- Pd9GaSn2 [P4/mmm]: r²SCAN bare conduction-electron plasma energy Ep 3.65 eV, unscreened plasma energy (minimum over polarisation directions) 3.59 eV, plasmonic FOM (−Re ε/Im ε) at 633 nm 0.23, solar absorptance of an opaque sample 37 %, light transmittance τv of a 10 nm layer 15 %, width of the hyperbolic region 0.00 eV
- IrTaY [Imma]: r²SCAN bare conduction-electron plasma energy Ep 4.23 eV, unscreened plasma energy (minimum over polarisation directions) 3.84 eV, energy of the lowest-lying plasmon 15.74 eV, solar absorptance of an opaque sample 43 %, light transmittance τv of a 10 nm layer 21 %, width of the hyperbolic region 0.00 eV
- Sc3Sn [I4/mmm]: r²SCAN bare conduction-electron plasma energy Ep 2.60 eV, unscreened plasma energy (minimum over polarisation directions) 2.47 eV, energy of the lowest-lying plasmon 14.03 eV, solar absorptance of an opaque sample 48 %, light transmittance τv of a 10 nm layer 25 %, width of the hyperbolic region 0.00 eV
- CoInLa4Te [Cmcm]: r²SCAN bare conduction-electron plasma energy Ep 2.28 eV, unscreened plasma energy (minimum over polarisation directions) 1.86 eV, energy of the lowest-lying plasmon 10.77 eV, plasmonic FOM (−Re ε/Im ε) at 633 nm 0.02, solar absorptance of an opaque sample 49 %, light transmittance τv of a 10 nm layer 36 %
- LaSr2Zn9 [R-3m]: r²SCAN bare conduction-electron plasma energy Ep 4.25 eV, unscreened plasma energy (minimum over polarisation directions) 3.80 eV, energy of the lowest-lying plasmon 11.53 eV, plasmonic FOM (−Re ε/Im ε) at 633 nm 1.0, solar absorptance of an opaque sample 30 %, light transmittance τv of a 10 nm layer 30 %
- NRhZr6 [P-1]: r²SCAN bare conduction-electron plasma energy Ep 2.65 eV, unscreened plasma energy (minimum over polarisation directions) 2.21 eV, energy of the lowest-lying plasmon 15.40 eV, solar absorptance of an opaque sample 42 %, light transmittance τv of a 10 nm layer 21 %, width of the hyperbolic region 0.00 eV
- BaHfIr [P4/nmm]: r²SCAN bare conduction-electron plasma energy Ep 2.55 eV, unscreened plasma energy (minimum over polarisation directions) 1.37 eV, energy of the lowest-lying plasmon 11.28 eV, plasmonic FOM (−Re ε/Im ε) at 633 nm 0.09, solar absorptance of an opaque sample 52 %, light transmittance τv of a 10 nm layer 35 %
- Al6PdZn2 [Immm]: r²SCAN bare conduction-electron plasma energy Ep 6.27 eV, unscreened plasma energy (minimum over polarisation directions) 5.75 eV, energy of the lowest-lying plasmon 15.14 eV, solar absorptance of an opaque sample 36 %, light transmittance τv of a 10 nm layer 17 %, width of the hyperbolic region 0.00 eV
- AgAu2Sc2Zn3 [P-4m2]: r²SCAN bare conduction-electron plasma energy Ep 4.95 eV, unscreened plasma energy (minimum over polarisation directions) 4.80 eV, energy of the lowest-lying plasmon 12.53 eV, plasmonic FOM (−Re ε/Im ε) at 633 nm 0.88, solar absorptance of an opaque sample 37 %, light transmittance τv of a 10 nm layer 42 %
- Ca4Ga2In [R-3m]: r²SCAN bare conduction-electron plasma energy Ep 2.88 eV, unscreened plasma energy (minimum over polarisation directions) 2.58 eV, energy of the lowest-lying plasmon 10.78 eV, plasmonic FOM (−Re ε/Im ε) at 633 nm 0.39, solar absorptance of an opaque sample 39 %, light transmittance τv of a 10 nm layer 31 %
- BMg2 [R3m]: r²SCAN bare conduction-electron plasma energy Ep 6.02 eV, unscreened plasma energy (minimum over polarisation directions) 5.18 eV, energy of the lowest-lying plasmon 5.16 eV, plasmonic FOM (−Re ε/Im ε) at 633 nm 1.2, solar absorptance of an opaque sample 17 %, light transmittance τv of a 10 nm layer 23 %
- HgPa3 [P4/mmm]: r²SCAN bare conduction-electron plasma energy Ep 5.49 eV, unscreened plasma energy (minimum over polarisation directions) 5.11 eV, energy of the lowest-lying plasmon 14.88 eV, plasmonic FOM (−Re ε/Im ε) at 633 nm 0.33, solar absorptance of an opaque sample 28 %, light transmittance τv of a 10 nm layer 13 %
- YGa2Ge2 [P-3m1]: r²SCAN bare conduction-electron plasma energy Ep 4.87 eV, unscreened plasma energy (minimum over polarisation directions) 3.24 eV, energy of the lowest-lying plasmon 14.89 eV, solar absorptance of an opaque sample 43 %, light transmittance τv of a 10 nm layer 19 %, width of the hyperbolic region 0.00 eV
- AlIr2LaSc [I-4m2]: r²SCAN bare conduction-electron plasma energy Ep 3.74 eV, unscreened plasma energy (minimum over polarisation directions) 3.59 eV, energy of the lowest-lying plasmon 13.78 eV, solar absorptance of an opaque sample 44 %, light transmittance τv of a 10 nm layer 23 %, width of the hyperbolic region 0.00 eV
- PdSi3Sr2 [Fmmm]: r²SCAN bare conduction-electron plasma energy Ep 3.04 eV, unscreened plasma energy (minimum over polarisation directions) 1.72 eV, energy of the lowest-lying plasmon 12.72 eV, solar absorptance of an opaque sample 57 %, light transmittance τv of a 10 nm layer 46 %, width of the hyperbolic region 0.00 eV
- L12 ScAl3 [Pm-3m]: r²SCAN bare conduction-electron plasma energy Ep 5.91 eV, energy of the lowest-lying plasmon 15.54 eV, solar absorptance of an opaque sample 40 %, light transmittance τv of a 10 nm layer 11 %, mean imaginary dielectric constant ε₂ due to interband transitions at wavelengths of 800 to 2500 nm 12
- Ag6Al4Sr [P-6m2]: r²SCAN bare conduction-electron plasma energy Ep 5.68 eV, unscreened plasma energy (minimum over polarisation directions) 5.20 eV, energy of the lowest-lying plasmon 9.94 eV, plasmonic FOM (−Re ε/Im ε) at 633 nm 1.0, solar absorptance of an opaque sample 25 %, light transmittance τv of a 10 nm layer 32 %
- MoTaW [Fmm2]: r²SCAN bare conduction-electron plasma energy Ep 7.24 eV, unscreened plasma energy (minimum over polarisation directions) 6.89 eV, energy of the lowest-lying plasmon 10.61 eV, plasmonic FOM (−Re ε/Im ε) at 633 nm 0.15, solar absorptance of an opaque sample 35 %, light transmittance τv of a 10 nm layer 19 %
- Hf3Ru4Sb [R-3m]: r²SCAN bare conduction-electron plasma energy Ep 2.12 eV, energy of the lowest-lying plasmon 14.05 eV, solar absorptance of an opaque sample 50 %, light transmittance τv of a 10 nm layer 19 %, width of the hyperbolic region 0.00 eV, mean imaginary dielectric constant ε₂ due to interband transitions at wavelengths of 800 to 2500 nm 11
- CuIn3Mg3Rh2 [P-62m]: r²SCAN bare conduction-electron plasma energy Ep 5.00 eV, unscreened plasma energy (minimum over polarisation directions) 4.67 eV, energy of the lowest-lying plasmon 12.79 eV, plasmonic FOM (−Re ε/Im ε) at 633 nm 0.82, solar absorptance of an opaque sample 30 %, light transmittance τv of a 10 nm layer 29 %
- IrMn4Nb [F-43m]: r²SCAN bare conduction-electron plasma energy Ep 2.07 eV, energy of the lowest-lying plasmon 10.94 eV, solar absorptance of an opaque sample 39 %, light transmittance τv of a 10 nm layer 15 %, mean imaginary dielectric constant ε₂ due to interband transitions at wavelengths of 800 to 2500 nm 47
- AlCr3 [Pm-3n]: r²SCAN bare conduction-electron plasma energy Ep 1.77 eV, energy of the lowest-lying plasmon 17.59 eV, solar absorptance of an opaque sample 51 %, light transmittance τv of a 10 nm layer 22 %, mean imaginary dielectric constant ε₂ due to interband transitions at wavelengths of 800 to 2500 nm 25
- Ca4GaAl3 [Pmm2]: r²SCAN bare conduction-electron plasma energy Ep 4.14 eV, unscreened plasma energy (minimum over polarisation directions) 2.30 eV, energy of the lowest-lying plasmon 11.90 eV, plasmonic FOM (−Re ε/Im ε) at 633 nm 0.51, solar absorptance of an opaque sample 39 %, light transmittance τv of a 10 nm layer 35 %
- Y4NiIr3 [Pmmm]: r²SCAN bare conduction-electron plasma energy Ep 4.84 eV, unscreened plasma energy (minimum over polarisation directions) 4.23 eV, energy of the lowest-lying plasmon 10.98 eV, plasmonic FOM (−Re ε/Im ε) at 633 nm 0.63, solar absorptance of an opaque sample 38 %, light transmittance τv of a 10 nm layer 45 %
- SrCaNi2As2 [P-3m1]: r²SCAN bare conduction-electron plasma energy Ep 4.28 eV, unscreened plasma energy (minimum over polarisation directions) 0.82 eV, energy of the lowest-lying plasmon 2.84 eV, spectral width of the transmission window above the plasmon 0.00 eV, plasmonic FOM (−Re ε/Im ε) at 633 nm 0.02, solar absorptance of an opaque sample 49 %
- La3Ni2Si4 [C2/m]: r²SCAN bare conduction-electron plasma energy Ep 2.62 eV, unscreened plasma energy (minimum over polarisation directions) 1.85 eV, energy of the lowest-lying plasmon 14.03 eV, solar absorptance of an opaque sample 51 %, light transmittance τv of a 10 nm layer 33 %, width of the hyperbolic region 0.00 eV
- VRhGa2 [Fm-3m]: r²SCAN bare conduction-electron plasma energy Ep 5.19 eV, energy of the lowest-lying plasmon 18.87 eV, solar absorptance of an opaque sample 50 %, light transmittance τv of a 10 nm layer 29 %, mean imaginary dielectric constant ε₂ due to interband transitions at wavelengths of 800 to 2500 nm 11
- C4ZnZr6 [Cmcm]: r²SCAN bare conduction-electron plasma energy Ep 2.61 eV, unscreened plasma energy (minimum over polarisation directions) 1.82 eV, energy of the lowest-lying plasmon 18.78 eV, solar absorptance of an opaque sample 52 %, light transmittance τv of a 10 nm layer 32 %, width of the hyperbolic region 0.00 eV
- Mg3Rh4Si [I4/mmm]: r²SCAN bare conduction-electron plasma energy Ep 5.86 eV, unscreened plasma energy (minimum over polarisation directions) 5.62 eV, energy of the lowest-lying plasmon 18.06 eV, plasmonic FOM (−Re ε/Im ε) at 633 nm 0.17, solar absorptance of an opaque sample 40 %, light transmittance τv of a 10 nm layer 27 %
- AlGeNi [P4/nmm]: r²SCAN bare conduction-electron plasma energy Ep 5.27 eV, unscreened plasma energy (minimum over polarisation directions) 4.04 eV, energy of the lowest-lying plasmon 18.29 eV, solar absorptance of an opaque sample 48 %, light transmittance τv of a 10 nm layer 27 %, width of the hyperbolic region 0.00 eV
- Ge2Mn2Sc [I4/mmm]: r²SCAN bare conduction-electron plasma energy Ep 2.44 eV, energy of the lowest-lying plasmon 16.92 eV, solar absorptance of an opaque sample 49 %, light transmittance τv of a 10 nm layer 26 %, mean imaginary dielectric constant ε₂ due to interband transitions at wavelengths of 800 to 2500 nm 27
- Cu4NaS4 [P-3m1]: r²SCAN bare conduction-electron plasma energy Ep 2.87 eV, unscreened plasma energy (minimum over polarisation directions) 0.24 eV, energy of the lowest-lying plasmon 1.52 eV, spectral width of the transmission window above the plasmon 0.68 eV, solar absorptance of an opaque sample 67 %, light transmittance τv of a 10 nm layer 81 %